Formula	Symmetry	Functional	Result
BGSe	Pc	rev-vdW-DF2	cell volume 638.2 Å³; number of formula units Z 2
Ga4Co3Sc2	Fmmm	r²SCAN	cell volume 537.5 Å³; number of atoms in the cell 36; volume per atom 14.93 Å³
In2SeBr3Cl	Fmm2	MACE-MPA-0 (machine-learned potential)	cell volume (28 atoms) 1001 Å³
ordered CaCu2Te1.5Se0.5	Cm	SevenNet-l3i5+D3(BJ) (machine-learned potential)	cell volume (20 atoms) 438.7 Å³
CrAlZr6O2	Amm2	PET-MAD-S 1.6 (machine-learned potential)	cell volume 338.0 Å³; number of formula units Z 2
ScSeCl	F-43m	HSE06	cell volume 270.4 Å³; number of atoms in the cell 12
Sr2ZnGe2OS6	P-421m	vdW-DF3-opt2	cell volume 543.6 Å³; number of formula units Z 2; volume per atom 22.65 Å³
AuAgRb2Cl5F	Fmm2	r²SCAN	cell volume 1067 Å³; number of atoms in the cell 40
ScLaCuO4	I4mm	CHGNet 0.3.0 (machine-learned potential)	cell volume 173.7 Å³; number of atoms in the cell 14
Ru2AgP3	Pm	r2SCAN+rVV10	cell volume (72 atoms) 1057 Å³
PdPtCo2	P4/mmm	SevenNet-0 (machine-learned potential)	cell volume 53.94 Å³; number of atoms in the cell 4; volume per atom 13.48 Å³
P2Se3	P-3m1	vdW-DF3-opt2	cell volume (Z = 1) 106.3 Å³
PtRuO4	Cmmm	SevenNet-l3i5 (machine-learned potential)	cell volume (Z = 2) 134.1 Å³
TlCu4F7	Immm	r²SCAN	cell volume 320.6 Å³; number of formula units Z 2
ZnNaCsTe2	C2/c	r2SCAN+rVV10	cell volume 717.6 Å³; number of atoms in the cell 20
PbZr3Ba4O12	Im-3m	r2SCAN+rVV10	cell volume (40 atoms) 596.9 Å³